Simulation summary

DFT-r2SCAN run on BaIr2Ga2 (Fddd) finished: energy above hull = 0.0 meV/atom, cohesive energy = 5.04 eV/atom, states at Fermi level = 0.05 per eV per atom, unenhanced Sommerfeld coefficient = 0.60 mJ/(mol K²), density = 10.17 g/cm³, formation energy with spin-orbit coupling = -0.625 eV/atom
DFT-r2SCAN run on orthorhombic Ni5P2Zr (Immm) finished: energy above hull = 58 meV/atom, cohesive energy = 5.15 eV/atom, states at Fermi level = 0.75 per eV per atom, unenhanced Sommerfeld coefficient = 14.16 mJ/(mol K²), density = 7.63 g/cm³
r2SCAN+rVV10 run on Y2Se (P-3m1) finished: energy above hull = 0.0 meV/atom, cohesive energy = 5.16 eV/atom, states at Fermi level = 0.56 per eV per atom, unenhanced Sommerfeld coefficient = 3.93 mJ/(mol K²), density = 5.13 g/cm³
DFT-r2SCAN run on Eu2Ir3Ga9 (Cmcm) finished: energy above hull = 0.0 meV/atom, cohesive energy = 4.32 eV/atom, states at Fermi level = 0.48 per eV per atom, unenhanced Sommerfeld coefficient = 16.0 mJ/(mol K²), density = 10.49 g/cm³, formation energy with spin-orbit coupling = -0.660 eV/atom
DFT-r2SCAN run on tetragonal CuYZr2 (P4mm) finished: energy above hull = 73 meV/atom, cohesive energy = 4.90 eV/atom, states at Fermi level = 0.97 per eV per atom, unenhanced Sommerfeld coefficient = 9.16 mJ/(mol K²), density = 6.22 g/cm³
r2SCAN+rVV10 run on rhombohedral Ag4Br8Ca (R-3m) finished: energy above hull = 58 meV/atom, cohesive energy = 2.82 eV/atom, states at Fermi level = 0.75 per eV per atom, unenhanced Sommerfeld coefficient = 22.9 mJ/(mol K²), density = 5.10 g/cm³
DFT-r2SCAN run on Sr2PdSn3 (Cm) finished: energy above hull = 63 meV/atom, cohesive energy = 3.59 eV/atom, states at Fermi level = 0.27 per eV per atom, unenhanced Sommerfeld coefficient = 3.78 mJ/(mol K²), density = 6.38 g/cm³, formation energy with spin-orbit coupling = -0.679 eV/atom
DFT-r2SCAN run on BaMg2Ga3 (Cmcm) finished: energy above hull = 65 meV/atom, cohesive energy = 2.65 eV/atom, states at Fermi level = 0.38 per eV per atom, unenhanced Sommerfeld coefficient = 5.40 mJ/(mol K²), density = 4.48 g/cm³
DFT-r2SCAN run on tetragonal Ca2Cu3Ge4Pt (P-4m2) finished: energy above hull = 46 meV/atom, cohesive energy = 4.18 eV/atom, states at Fermi level = 0.41 per eV per atom, unenhanced Sommerfeld coefficient = 9.6 mJ/(mol K²), density = 7.11 g/cm³, formation energy with spin-orbit coupling = -0.472 eV/atom
DFT-r2SCAN run on orthorhombic Ag2CuPd6 (Fmmm) finished: energy above hull = 30 meV/atom, cohesive energy = 3.84 eV/atom, states at Fermi level = 0.76 per eV per atom, unenhanced Sommerfeld coefficient = 16.11 mJ/(mol K²), density = 11.25 g/cm³
DFT-r2SCAN run on orthorhombic ordered Ni2Sb0.5As0.5 (Imma) finished: energy above hull = 115 meV/atom, cohesive energy = 4.10 eV/atom, states at Fermi level = 0.62 per eV per atom, unenhanced Sommerfeld coefficient = 4.35 mJ/(mol K²), density = 8.73 g/cm³, formation energy with spin-orbit coupling = -0.095 eV/atom
DFT-r2SCAN run on orthorhombic Ca4Cu3Ni (Pmm2) finished: energy above hull = 15 meV/atom, cohesive energy = 3.18 eV/atom, states at Fermi level = 0.42 per eV per atom, unenhanced Sommerfeld coefficient = 8.00 mJ/(mol K²), density = 3.69 g/cm³